Y<sub>2</sub>HfO<sub>5</sub> (space group Pnma) by r²SCAN => volume of the conventional unit cell (Z = 4) 438.4 Å³, volume per atom 13.70 Å³
CsSrBi (space group P4/nmm) by r²SCAN => conventional cell volume (6 atoms) 303.5 Å³
beta-PbO (space group Pbcm) by r2SCAN+rVV10 => unit cell volume 153.8 Å³, number of atoms in the cell 8
BiAsTeS<sub>2</sub> (space group P2<sub>1</sub>/c) by r2SCAN+D4 => cell volume V 548.8 Å³, number of formula units Z 4
AgMn<sub>2</sub>FeSe<sub>4</sub> (space group I-42m) by r²SCAN => cell volume V (Z = 2) 388.0 Å³, volume per atom 24.25 Å³
rock-salt NaBr (space group Fm-3m) by CHGNet 0.3.0 (machine-learned potential) => unit cell volume 222.0 Å³, number of atoms in the cell 8
AuAgIn4 (space group P4/mmm) by PBEsol => unit cell volume 140.5 Å³, number of formula units Z 1
Ba<sub>3</sub>Hf<sub>2</sub>ZrO<sub>9</sub> (space group Cmmm) by PBEsol => unit-cell volume (Z = 2) 433.6 Å³